BaCaMgSbAs in Cmc2_1, #36 was studied in r²SCAN+rVV10, where its rms displacement of Ba along the a axis at 298 K equals 0.113 Å, its rms displacement u_rms of Ba along [010] at T = 298 K equals 0.101 Å, its √⟨u_c²⟩ of Ba at 298 K equals 0.112 Å, its rms displacement of Ca along the a axis at 298 K equals 0.111 Å, its rms displacement u_rms of Ca along [010] at T = 298 K equals 0.110 Å and its √⟨u_c²⟩ of Ca at 298 K equals 0.096 Å.
Within r²SCAN+rVV10, Ga2SbP in P-4m2, #115 is found to have a constant-volume specific heat capacity at 298 K of 0.313 J/(g K).